DFT results

At the r2SCAN with HSE06 band edges level, a Nb_Ti center in karrooite (MgTi2O5) in Cmcm, no. 63 (remark: further charges may be stable) shows a number of unpaired spins in charge state +1 of 0.00 and a number of unpaired spins in charge state 0 of 1. At the r2SCAN with HSE06 band edges level, an Al_Ge center in tetragonal ordered Ge0.5Si0.5S2 in I-4, no. 82 (remark: further charges may be stable) shows a number of unpaired spins in charge state +3 of 0.00, a number of unpaired spins in charge state 0 of 1 and a number of unpaired spins in charge state -1 of 0.00. At the r2SCAN with HSE06 band edges level, a Mg_Sc center in trigonal Ag2ScInO4 in P-3m1, no. 164 (remark: further charges may be stable) shows a number of unpaired spins in charge state 0 of 1 and a number of unpaired spins in charge state -1 of 0.00. At the r2SCAN with HSE06 band edges level, a Zn_Si center in chalcopyrite ZnSiP2 shows a number of unpaired spins in charge state 0 of 0.00, a number of unpaired spins in charge state -1 of 1 and a number of unpaired spins in charge state -2 of 0.00. According to r2SCAN with HSE06 band edges, a F_O center in triclinic La4Zr3O12 in P1, no. 1 (Wyck. 1a, frac. coords. 0.66 0.49 0.18) has a number of unpaired spins in charge state +1 of 0.00, a number of unpaired spins in charge state 0 of 1 and a number of unpaired spins in charge state -1 of 0.00. At the r2SCAN+rVV10 with HSE06 band edges level, a Vac_Te center in rhombohedral MgZnTeSe in R3m, no. 160 shows a number of unpaired spins in charge state +2 of 0.00, a number of unpaired spins in charge state 0 of 0.00, a number of unpaired spins in charge state -1 of 1 and a number of unpaired spins in charge state -2 of 0.00. According to r2SCAN+rVV10 with HSE06 band edges, a Re_W center in trigonal WSeS in P-3m1, no. 164 has a number of unpaired spins in charge state +1 of 0.00, a number of unpaired spins in charge state 0 of 1 and a number of unpaired spins in charge state -1 of 0.00. According to r2SCAN with HSE06 band edges, a Sb_Se center in triclinic RuMo2Se4 in P-1, no. 2 (Wyck. 2i, x/a = 0.12, y/b = 0.28, z/c = 0.88) has a number of unpaired spins in charge state 0 of 1 and a number of unpaired spins in charge state -1 of 0.00. At the r2SCAN with HSE06 band edges level, a Cu_i center in orthorhombic TlHCO2 in Pnna, no. 52 (remark: further charges may be stable) shows a number of unpaired spins in charge state +2 of 1, a number of unpaired spins in charge state +1 of 0.00 and a number of unpaired spins in charge state -1 of 0.00. According to r2SCAN with HSE06 band edges, a Mg_Sc center in triclinic Au3ScO6 in P-1, no. 2 (remark: further charges may be stable) has a number of unpaired spins in charge state 0 of 1 and a number of unpaired spins in charge state -1 of 0.00. At the r2SCAN with HSE06 band edges level, a K_Ba center in double perovskite Ba2YSbO6 (remark: further charges may be stable) shows a number of unpaired spins in charge state 0 of 1 and a number of unpaired spins in charge state -1 of 0.00. According to r2SCAN with HSE06 band edges, a H_i center in monoclinic K3VO3S in P21/m, no. 11 has a number of unpaired spins in charge state +1 of 0.00, a number of unpaired spins in charge state 0 of 1 and a number of unpaired spins in charge state -1 of 0.00. According to r2SCAN with HSE06 band edges, a Cl_O center in orthorhombic YScO3 in Ibca, no. 73 (Wyckoff position 16f (0.12, 0.11, 0.16)) has a number of unpaired spins in charge state +1 of 0.00, a number of unpaired spins in charge state 0 of 1 and a number of unpaired spins in charge state -1 of 0.00. According to r2SCAN with HSE06 band edges, interstitial O in NaZnPO4 in P21/c has a number of unpaired spins in charge state +1 of 1, a number of unpaired spins in charge state 0 of 0.00, a number of unpaired spins in charge state -1 of 1 and a number of unpaired spins in charge state -2 of 0.00. According to r2SCAN with HSE06 band edges, a S_Zn center in tetragonal ordered Cd0.5Zn0.5S in P-4m2, no. 115 has a number of unpaired spins in charge state +2 of 0.00, a number of unpaired spins in charge state +1 of 1, a number of unpaired spins in charge state 0 of 0.00, a number of unpaired spins in charge state -1 of 1 and a number of unpaired spins in charge state -2 of 0.00. According to r2SCAN with HSE06 band edges, a Vac_O center in monoclinic AuAsO4 in C2/c, no. 15 (Wyckoff position 8f (0.18, 0.09, 0.78)) (remark: further charges may be stable) has a number of unpaired spins in charge state 0 of 0.00 and a number of unpaired spins in charge state -1 of 1. According to r2SCAN with HSE06 band edges, a Ce atom occupying a Pb lattice site in ordered PbZr₀.₅Ti₀.₅O₃ in #160 (crystallographic site 3a located at 0, 0, 0.5) (remark: further charges may be stable) has a number of unpaired spins in charge state +2 of 0.00 and a number of unpaired spins in charge state +1 of 1. According to r2SCAN with HSE06 band edges, a Ca_i center in monoclinic BaCa(CO3)2 in P21/m, no. 11 (remark: further charges may be stable) has a number of unpaired spins in charge state +2 of 0.00, a number of unpaired spins in charge state +1 of 1 and a number of unpaired spins in charge state 0 of 0.00. According to r2SCAN with HSE06 band edges, a Li_Be center in zinc-blende BeSe (remark: further charges may be stable) has a number of unpaired spins in charge state 0 of 1 and a number of unpaired spins in charge state -1 of 0.00.